Simulation summary

r²SCAN predicts that orthorhombic Er$_{2}$FeC$_{4}$ (Ibam) has an Er 5d partial density of states at the Fermi level per eV per Er atom of 0.021, a Fe 3d partial density of states at the Fermi level per eV per Fe atom of 0.067 and a C 2p partial density of states at the Fermi level per eV per C atom of 0.014.
r²SCAN gives tetragonal ScRhGe (P4/nmm) a Sc 3d partial density of states at the Fermi level per eV per Sc atom of 0.62, a Rh 4d partial density of states at the Fermi level per eV per Rh atom of 0.25, a Ge 4s partial density of states at the Fermi level per eV per Ge atom of 0.010 and a Ge 4p partial density of states at the Fermi level per eV per Ge atom of 0.30.
r²SCAN predicts that orthorhombic LaAu$_{10}$Zn$_{2}$ (Fmmm) has a La 5d partial density of states at the Fermi level per eV per La atom of 0.51, a La 4f partial density of states at the Fermi level per eV per La atom of 0.10, an Au 5d partial density of states at the Fermi level per eV per Au atom of 0.068 and a Zn 3d partial density of states at the Fermi level per eV per Zn atom of 0.008.
r²SCAN gives tetragonal Mg$_{2}$CrRh$_{5}$B$_{2}$ (P4/mbm) a Cr 3d partial density of states at the Fermi level per eV per Cr atom of 0.52, a Rh 4d partial density of states at the Fermi level per eV per Rh atom of 0.29 and a B 2p partial density of states at the Fermi level per eV per B atom of 0.11.
r²SCAN predicts that monoclinic Ta$_{2}$V$_{4}$Zn$_{3}$N$_{3}$ (C2/c) has a Ta 5d partial density of states at the Fermi level per eV per Ta atom of 0.52, a V 3d partial density of states at the Fermi level per eV per V atom of 0.94, a Zn 3d partial density of states at the Fermi level per eV per Zn atom of 0.022 and a N 2p partial density of states at the Fermi level per eV per N atom of 0.091.
r²SCAN gives rhombohedral Sc$_{2}$Co$_{3}$Ni (R$\bar{3}$m) a Sc 3d partial density of states at the Fermi level per eV per Sc atom of 0.29, a Co 3d partial density of states at the Fermi level per eV per Co atom of 0.39 and a Ni 3d partial density of states at the Fermi level per eV per Ni atom of 0.31.
r²SCAN gives orthorhombic La$_{2}$RuIrIn$_{4}$ (Amm2) a La 5d partial density of states at the Fermi level per eV per La atom of 0.38, a La 4f partial density of states at the Fermi level per eV per La atom of 0.055, a Ru 4d partial density of states at the Fermi level per eV per Ru atom of 0.53, an Ir 5d partial density of states at the Fermi level per eV per Ir atom of 0.25, an In 5s partial density of states at the Fermi level per eV per In atom of 0.052 and an In 5p partial density of states at the Fermi level per eV per In atom of 0.23.
r²SCAN gives monoclinic Ca$_{2}$Ir$_{2}$Si$_{2}$C (C2/m) a Ca 3d partial density of states at the Fermi level per eV per Ca atom of 0.41, an Ir 5d partial density of states at the Fermi level per eV per Ir atom of 0.57, a Si 3p partial density of states at the Fermi level per eV per Si atom of 0.43 and a C 2p partial density of states at the Fermi level per eV per C atom of 0.31.
r²SCAN gives monoclinic Fe$_{2}$Pd$_{3}$Pt$_{2}$ (C2/m) a Fe 3d partial density of states at the Fermi level per eV per Fe atom of 0.71, a Pd 4d partial density of states at the Fermi level per eV per Pd atom of 0.36 and a Pt 5d partial density of states at the Fermi level per eV per Pt atom of 0.35.
r²SCAN gives cubic Fr$_{4}$NaHg$_{3}$F$_{12}$ (Im$\bar{3}$m) a Hg 5d partial density of states at the Fermi level per eV per Hg atom of 0.61 and a F 2p partial density of states at the Fermi level per eV per F atom of 0.30.
r²SCAN gives ZrNb3C4 (Cmmm) a Zr 4d partial density of states at the Fermi level per eV per Zr atom of 0.26, a Nb 4d partial density of states at the Fermi level per eV per Nb atom of 0.59 and a C 2p partial density of states at the Fermi level per eV per C atom of 0.19.
r²SCAN gives BaPd4Ge4 (I4/m) a Ba 5d partial density of states at the Fermi level per eV per Ba atom of 0.42, a Pd 4d partial density of states at the Fermi level per eV per Pd atom of 0.15, a Ge 4s partial density of states at the Fermi level per eV per Ge atom of 0.026 and a Ge 4p partial density of states at the Fermi level per eV per Ge atom of 0.37.